PtSeS (P21/m), at 300 K by r2SCAN+rVV10 → cubic anharmonicity of the forces at classical thermal amplitudes as a percentage of the harmonic term 13, 100 × τ_4ph⁻¹/τ_total⁻¹ for heat-carrying modes 4, percentage of lattice thermal conductivity from wave-like tunnelling 0.00
RbPbScBr6 (P-31c, no. 163) by r2SCAN+rVV10 → effective mass of conduction electrons within the a–b plane 32 m0
CuNi2Se4 (Fd-3m, no. 227) by r²SCAN → copper electric field gradient (V_zz) 0.00 ×10²¹ V/m², nickel electric field gradient (V_zz) -1.82 ×10²¹ V/m², asymmetry parameter of the electric field gradient at Ni 0.00, Ni quadrupolar coupling constant C_Q (absolute value) 7.12 MHz, highest ν_NQR(Ni) 3.56 MHz, selenium electric field gradient (V_zz) 0.11 ×10²¹ V/m²
CaAg2Zn3 (P6/mmm, no. 191) by PBEsol → magnetic moment 0.00 μ_B/atom
Lu3Au3Sb4 (I-43d) by HSE06 → calculated E_g^dir 1.18 eV
Pd2AgTe (Fm-3m, no. 225) by r²SCAN → elastic constant C11 137 GPa, elastic constant C12 117 GPa, elastic constant C44 41.6 GPa
YIn2AlS6 (C2/c, no. 15), temperature: 300 K by r2SCAN+rVV10 → κ_ph 1.6 W m-1 K-1, phonon thermal conductivity of the isotopically pure crystal 1.6 W m-1 K-1, lattice thermal conductivity of a polycrystal with 100 nm grains 1.1 W m-1 K-1, lattice contribution to the thermal diffusivity 1.0 mm²/s, isochoric heat capacity per unit volume 1.53 MJ/(m³ K), specific-heat-weighted anharmonic phonon linewidth in percent of frequency 2.6
K2PbZrTe4 (P2/m) by HSE06 → calculated band-gap energy 0.76 eV
HfTi3N (010) (Pmn2_1, no. 31), Hf termination above Ti by r²SCAN → surface energy σ 2.04 J m⁻²
FeCo2Al4 (R-3m) by r²SCAN → ρ_calc 5.15 g cm⁻³, energy of cohesion 4.40 eV atom⁻¹, density of states at the Fermi energy 0.488 per eV per atom
Nb2WAu (Cmmm) by r²SCAN → plasma frequency ω_p 5.68 eV, rms electron group velocity at E_F 5.96 ×10⁵ m/s, ρ_0λ product 9.86 ×10⁻¹⁶ Ω m², lowest Drude plasma frequency 4.48 eV, maximum Drude plasma frequency 6.35 eV, resistivity × MFP along the best axis 8.21 ×10⁻¹⁶ Ω m²
LaRu2As2 (I4/mmm) by r²SCAN → bulk modulus 110 GPa
In2AlAsSb2 (P3m1) by r²SCAN (remark: without LO-TO splitting) → highest optical phonon frequency at Γ 346 cm⁻¹
Sr2AgAuBi2 (Cm, no. 8) by PET-MAD-S 1.6 (machine-learned potential) → formation enthalpy -0.78 eV atom⁻¹
SrCa2Ag (Cmcm, no. 63) by r²SCAN (remark: metallic, and in good metals electrons carry most of the heat) → Pugh ratio (K/G) 3.10, longitudinal wave speed c_L 3.12 km s⁻¹, S-wave velocity V_S 1.48 km s⁻¹, average speed of sound 1.67 km s⁻¹, Debye characteristic temperature 149 K, minimum lattice thermal conductivity 0.31 W m-1 K-1
tetragonal ZnP2(001) grown on cubic ZnSe(100) by r2SCAN+rVV10 with HSE06 band edges → E_v(ZnP2) - E_v(ZnSe) 0.12 eV, E_c(ZnP2) - E_c(ZnSe) -0.09 eV
Ba3Ca4Sn4 (Immm, no. 71) by r²SCAN → ∂E_g/∂p -18.4 meV/GPa, calculated change in band gap per unit volumetric strain 0.56 eV, calculated derivative of the smallest direct gap with respect to ln V -0.40 eV, B 30.4 GPa
TaCu5Zn4 (P4/mmm, no. 123) by r²SCAN (remark: metallic, and in good metals electrons carry most of the heat) → Pugh ratio (K/G) 2.91, longitudinal wave speed c_L 4.67 km s⁻¹, S-wave velocity V_S 2.27 km s⁻¹, average speed of sound 2.55 km s⁻¹, Debye characteristic temperature 323 K, minimum lattice thermal conductivity 0.93 W m-1 K-1
Zn3MoN4 (001) (Pmn2_1, no. 31), 3 N termination above Zn3Mo, from the bulk band edges by r²SCAN → surface ionization energy 6.55 eV
BaZn2(AsO4)2 (P21/c), Si on As's site, site 4e at 0.06 0.09 0.74, in the growth that favours it most by r2SCAN with HSE06 band edges (remark: further charges may be stable) → charge-state +1 formation energy (E_F at the VB maximum) 1.83 eV, charge-state 0 formation energy (E_F at the VB maximum) 1.55 eV, charge-state -1 formation energy (E_F at the VB maximum) 3.63 eV
Cu2Ti3W(PO4)6 (P1, no. 1) by r2SCAN+U shifted to the HSE06 gap → real part of the refractive index at 589 nm with the electric field 17° off the b axis 1.85, refractive index for 589 nm light polarised at an angle of 13° to the a-axis 1.91, refractive index at 589 nm approximately along c* 2.08
Mn5Ir (10-10) (P-62m, no. 189), 3.8 Å slab by LDA (remark: doubtful) → work function φ 4.02 eV
Rb2PdF6 (P-3m1, no. 164) by HSE06 → calculated band-gap energy 4.65 eV
V3Se4 (P-1, no. 2), under uniaxial strain of +1.5% in the [100] direction by PBEsol → a-axis lattice constant 3.309 angstrom, b-axis length 6.059 angstrom, cell length c 6.849 angstrom, ρ_calc 6.477 g cm⁻³, average nearest-neighbor distance 2.460 angstrom, shortest Se–X distance (X in the first shell) 2.414 angstrom